Calculations on SrLa<sub>3</sub>In<sub>4</sub> in P4/mmm with r2SCAN yield an EFG tensor eigenvalue V<sub>zz</sub> for Sr of 0.23 ×10²¹ V/m², a quadrupole asymmetry parameter for strontium of 0.00, an absolute value of eQV_zz/h at the strontium nucleus of 1.72 MHz, a highest NQR transition frequency for Sr of 0.286 MHz, an EFG tensor eigenvalue V<sub>zz</sub> for In of 2.05 ×10²¹ V/m² and a quadrupole asymmetry parameter for indium of 0.66.
With r2SCAN+U, we obtain for K<sub>2</sub>CoNpO<sub>6</sub> in I4/mmm an EFG tensor eigenvalue V<sub>zz</sub> for K of 0.139 ×10²¹ V/m², a quadrupole asymmetry parameter for potassium of 0.17, an absolute value of eQV_zz/h at the potassium nucleus of 0.203 MHz, a highest NQR transition frequency for K of 0.102 MHz, an EFG tensor eigenvalue V<sub>zz</sub> for Co of -4.23 ×10²¹ V/m² and a quadrupole asymmetry parameter for cobalt of 0.29.
Calculations on Cs2RbPaF8 in I-4m2 with r2SCAN yield an EFG tensor eigenvalue V<sub>zz</sub> for F of 5.05 ×10²¹ V/m² and a quadrupole asymmetry parameter for fluorine of 0.05.
With r2SCAN+rVV10, we obtain for Fr<sub>2</sub>LiAlAs<sub>2</sub> in Ibam an EFG tensor eigenvalue V<sub>zz</sub> for Fr of -5.12 ×10²¹ V/m², a quadrupole asymmetry parameter for francium of 0.87, an EFG tensor eigenvalue V<sub>zz</sub> for Li of 0.127 ×10²¹ V/m², a quadrupole asymmetry parameter for lithium of 0.10, an absolute value of eQV_zz/h at the lithium nucleus of 0.123 MHz and a highest NQR transition frequency for Li of 0.062 MHz.
Calculations on BaZnSn<sub>3</sub> in I4mm with r2SCAN yield an EFG tensor eigenvalue V<sub>zz</sub> for Ba of -0.51 ×10²¹ V/m², a quadrupole asymmetry parameter for barium of 0.00, an absolute value of eQV_zz/h at the barium nucleus of 2.88 MHz, a highest NQR transition frequency for Ba of 1.44 MHz, an EFG tensor eigenvalue V<sub>zz</sub> for Zn of -0.77 ×10²¹ V/m² and a quadrupole asymmetry parameter for zinc of 0.00.
With r2SCAN, we obtain for MnRu<sub>3</sub> in P6<sub>3</sub>/mmc an EFG tensor eigenvalue V<sub>zz</sub> for Mn of -0.57 ×10²¹ V/m², a quadrupole asymmetry parameter for manganese of 0.00, an absolute value of eQV_zz/h at the manganese nucleus of 4.54 MHz, a highest NQR transition frequency for Mn of 1.36 MHz, an EFG tensor eigenvalue V<sub>zz</sub> for Ru of -1.13 ×10²¹ V/m² and a quadrupole asymmetry parameter for ruthenium of 0.77.
Calculations on Mn3Fe2Ti(PO4)6 in P1 with r2SCAN+U yield an EFG tensor eigenvalue V<sub>zz</sub> for Ti of -1.01 ×10²¹ V/m², a quadrupole asymmetry parameter for titanium of 0.71, an absolute value of eQV_zz/h at the titanium nucleus of 6.05 MHz and a highest NQR transition frequency for Ti of 1.23 MHz.
Calculations on TaCrP in Pnma with r2SCAN yield an EFG tensor eigenvalue V<sub>zz</sub> for Ta of -8.42 ×10²¹ V/m², a quadrupole asymmetry parameter for tantalum of 0.44, an absolute value of eQV_zz/h at the tantalum nucleus of 646 MHz, a highest NQR transition frequency for Ta of 136 MHz, an EFG tensor eigenvalue V<sub>zz</sub> for Cr of 1.86 ×10²¹ V/m² and a quadrupole asymmetry parameter for chromium of 0.04.
With r2SCAN, we obtain for TiGa<sub>3</sub> in Pm-3m an EFG tensor eigenvalue V<sub>zz</sub> for Ti of 0.00 ×10²¹ V/m², an EFG tensor eigenvalue V<sub>zz</sub> for Ga of 6.18 ×10²¹ V/m², a quadrupole asymmetry parameter for gallium of 0.00, an absolute value of eQV_zz/h at the gallium nucleus of 25.6 MHz and a highest NQR transition frequency for Ga of 12.8 MHz.
Calculations on RbNa<sub>2</sub>Hg<sub>2</sub>Br<sub>7</sub> in Imm2 with r2SCAN+rVV10 yield an EFG tensor eigenvalue V<sub>zz</sub> for Rb of 0.40 ×10²¹ V/m², an absolute value of eQV_zz/h at the rubidium nucleus of 1.28 MHz, a highest NQR transition frequency for Rb of 0.642 MHz, an EFG tensor eigenvalue V<sub>zz</sub> for Na of 0.64 ×10²¹ V/m² and a quadrupole asymmetry parameter for sodium of 0.89.
With r2SCAN+rVV10, we obtain for RbSnI2Br in P21/m an EFG tensor eigenvalue V<sub>zz</sub> for I of 28.3 ×10²¹ V/m², a quadrupole asymmetry parameter for iodine of 0.55, an absolute value of eQV_zz/h at the iodine nucleus of 471 MHz, a highest NQR transition frequency for I of 134 MHz, an EFG tensor eigenvalue V<sub>zz</sub> for Br of 30.1 ×10²¹ V/m² and a quadrupole asymmetry parameter for bromine of 0.06.
Calculations on HfRuZn<sub>11</sub> in C2/m with r2SCAN yield an EFG tensor eigenvalue V<sub>zz</sub> for Hf of -17.5 ×10²¹ V/m², a quadrupole asymmetry parameter for hafnium of 0.25, an absolute value of eQV_zz/h at the hafnium nucleus of 1423 MHz, a highest NQR transition frequency for Hf of 303 MHz, an EFG tensor eigenvalue V<sub>zz</sub> for Ru of 2.95 ×10²¹ V/m² and a quadrupole asymmetry parameter for ruthenium of 0.32.
Calculations on Nb<sub>2</sub>CP MAX phase with r2SCAN yield an EFG tensor eigenvalue V<sub>zz</sub> for P of -1.50 ×10²¹ V/m² and a quadrupole asymmetry parameter for phosphorus of 0.00.
Calculations on CrFe<sub>7</sub> in Fm-3m with r2SCAN yield an EFG tensor eigenvalue V<sub>zz</sub> for Cr of 0.00 ×10²¹ V/m².
Calculations on Na2InTiS4 in P2/m with r2SCAN yield an EFG tensor eigenvalue V<sub>zz</sub> for In of 3.79 ×10²¹ V/m², a quadrupole asymmetry parameter for indium of 0.06, an absolute value of eQV_zz/h at the indium nucleus of 70.8 MHz, a highest NQR transition frequency for In of 11.8 MHz, an EFG tensor eigenvalue V<sub>zz</sub> for Ti of 7.77 ×10²¹ V/m² and a quadrupole asymmetry parameter for titanium of 0.01.
With r2SCAN+U+rVV10, we obtain for MgV<sub>6</sub>O<sub>5</sub>F<sub>19</sub> in P1 an EFG tensor eigenvalue V<sub>zz</sub> for Mg of -1.15 ×10²¹ V/m², a quadrupole asymmetry parameter for magnesium of 0.66, an absolute value of eQV_zz/h at the magnesium nucleus of 5.56 MHz and a highest NQR transition frequency for Mg of 1.56 MHz.
With r2SCAN+rVV10, we obtain for Cs<sub>3</sub>CaNp<sub>3</sub>S<sub>8</sub> in R-3m an EFG tensor eigenvalue V<sub>zz</sub> for Cs of -13.5 ×10²¹ V/m², a quadrupole asymmetry parameter for cesium of 0.70, an absolute value of eQV_zz/h at the cesium nucleus of 1.12 MHz, a highest NQR transition frequency for Cs of 0.228 MHz, an EFG tensor eigenvalue V<sub>zz</sub> for Ca of 1.24 ×10²¹ V/m² and a quadrupole asymmetry parameter for calcium of 0.00.
With r2SCAN, we obtain for MnCo<sub>5</sub>Al<sub>4</sub> in P4/mmm an EFG tensor eigenvalue V<sub>zz</sub> for Mn of 0.75 ×10²¹ V/m², a quadrupole asymmetry parameter for manganese of 0.00, an absolute value of eQV_zz/h at the manganese nucleus of 5.97 MHz and a highest NQR transition frequency for Mn of 1.79 MHz.
Calculations on SrAuVTe<sub>3</sub> in P2<sub>1</sub>/m with r2SCAN+rVV10 yield an EFG tensor eigenvalue V<sub>zz</sub> for Sr of 2.69 ×10²¹ V/m², a quadrupole asymmetry parameter for strontium of 0.67, an absolute value of eQV_zz/h at the strontium nucleus of 19.9 MHz, a highest NQR transition frequency for Sr of 3.19 MHz, an EFG tensor eigenvalue V<sub>zz</sub> for V of 1.60 ×10²¹ V/m² and a quadrupole asymmetry parameter for vanadium of 0.29.
With r2SCAN, we obtain for HfRh4Zn2Al in P4/mmm an EFG tensor eigenvalue V<sub>zz</sub> for Al of 0.11 ×10²¹ V/m², a quadrupole asymmetry parameter for aluminum of 0.00, an absolute value of eQV_zz/h at the aluminum nucleus of 0.399 MHz and a highest NQR transition frequency for Al of 0.120 MHz.
With r2SCAN, we obtain for Au6ZnGe in I4/mmm an EFG tensor eigenvalue V<sub>zz</sub> for Zn of -2.45 ×10²¹ V/m², a quadrupole asymmetry parameter for zinc of 0.01, an absolute value of eQV_zz/h at the zinc nucleus of 7.22 MHz, a highest NQR transition frequency for Zn of 2.17 MHz, an EFG tensor eigenvalue V<sub>zz</sub> for Ge of -4.03 ×10²¹ V/m² and a quadrupole asymmetry parameter for germanium of 0.01.
With r2SCAN, we obtain for Ba<sub>5</sub>GeSi<sub>2</sub> in I4/mcm an EFG tensor eigenvalue V<sub>zz</sub> for Ge of 1.55 ×10²¹ V/m², a quadrupole asymmetry parameter for germanium of 0.00, an absolute value of eQV_zz/h at the germanium nucleus of 7.37 MHz, a highest NQR transition frequency for Ge of 1.23 MHz, an EFG tensor eigenvalue V<sub>zz</sub> for Si of 2.00 ×10²¹ V/m² and a quadrupole asymmetry parameter for silicon of 0.05.
Calculations on RbK₂AlP₂ in Ibam, orthorhombic with r2SCAN+rVV10 yield an EFG tensor eigenvalue V<sub>zz</sub> for Rb of -11.9 ×10²¹ V/m², a quadrupole asymmetry parameter for rubidium of 0.04, an absolute value of eQV_zz/h at the rubidium nucleus of 38.4 MHz, a highest NQR transition frequency for Rb of 19.2 MHz, an EFG tensor eigenvalue V<sub>zz</sub> for K of -3.38 ×10²¹ V/m² and a quadrupole asymmetry parameter for potassium of 0.67.
With r2SCAN, we obtain for Zr<sub>4</sub>RuBi<sub>2</sub> in I4/mcm an EFG tensor eigenvalue V<sub>zz</sub> for Zr of 4.84 ×10²¹ V/m², a quadrupole asymmetry parameter for zirconium of 0.08, an absolute value of eQV_zz/h at the zirconium nucleus of 20.6 MHz, a highest NQR transition frequency for Zr of 6.18 MHz, an EFG tensor eigenvalue V<sub>zz</sub> for Ru of -2.50 ×10²¹ V/m² and a quadrupole asymmetry parameter for ruthenium of 0.00.
With r2SCAN, we obtain for P<sub>3</sub>TeO<sub>9</sub> in Cc an EFG tensor eigenvalue V<sub>zz</sub> for Te of -105 ×10²¹ V/m² and a quadrupole asymmetry parameter for tellurium of 0.05.
Calculations on Mg<sub>2</sub>RhAl in P4mm with r2SCAN yield an EFG tensor eigenvalue V<sub>zz</sub> for Rh of 1.20 ×10²¹ V/m², a quadrupole asymmetry parameter for rhodium of 0.00, an EFG tensor eigenvalue V<sub>zz</sub> for Al of 0.82 ×10²¹ V/m², a quadrupole asymmetry parameter for aluminum of 0.00, an absolute value of eQV_zz/h at the aluminum nucleus of 2.89 MHz and a highest NQR transition frequency for Al of 0.868 MHz.
With r2SCAN+rVV10, we obtain for CsCd<sub>2</sub>ScBr<sub>8</sub> in C2/m an EFG tensor eigenvalue V<sub>zz</sub> for Sc of 0.29 ×10²¹ V/m², a quadrupole asymmetry parameter for scandium of 0.83, an absolute value of eQV_zz/h at the scandium nucleus of 1.56 MHz and a highest NQR transition frequency for Sc of 0.310 MHz.
With r2SCAN, we obtain for Cu3Au-type Pt<sub>3</sub>Pb an EFG tensor eigenvalue V<sub>zz</sub> for Pb of 0.00 ×10²¹ V/m².
With r2SCAN, we obtain for Y<sub>2</sub>FeCuC in P4/mmm an EFG tensor eigenvalue V<sub>zz</sub> for Y of -18.1 ×10²¹ V/m², a quadrupole asymmetry parameter for yttrium of 0.20, an EFG tensor eigenvalue V<sub>zz</sub> for Fe of -13.9 ×10²¹ V/m², a quadrupole asymmetry parameter for iron of 0.00, an EFG tensor eigenvalue V<sub>zz</sub> for Cu of -0.16 ×10²¹ V/m² and a quadrupole asymmetry parameter for copper of 0.00.
Calculations on CaSnSi₄O₁₀ in P4/ncc, tetragonal with r2SCAN yield an EFG tensor eigenvalue V<sub>zz</sub> for Si of -2.64 ×10²¹ V/m² and a quadrupole asymmetry parameter for silicon of 0.32.
Calculations on CrFeAl in I4mm with r2SCAN yield an EFG tensor eigenvalue V<sub>zz</sub> for Al of -0.71 ×10²¹ V/m², a quadrupole asymmetry parameter for aluminum of 0.14, an absolute value of eQV_zz/h at the aluminum nucleus of 2.53 MHz and a highest NQR transition frequency for Al of 0.756 MHz.
Calculations on Y<sub>2</sub>Ni<sub>4</sub>GaSn<sub>3</sub> in P-4m2 with r2SCAN yield an EFG tensor eigenvalue V<sub>zz</sub> for Y of 2.22 ×10²¹ V/m², a quadrupole asymmetry parameter for yttrium of 0.32, an EFG tensor eigenvalue V<sub>zz</sub> for Ga of -3.78 ×10²¹ V/m², a quadrupole asymmetry parameter for gallium of 0.00, an absolute value of eQV_zz/h at the gallium nucleus of 15.6 MHz and a highest NQR transition frequency for Ga of 7.81 MHz.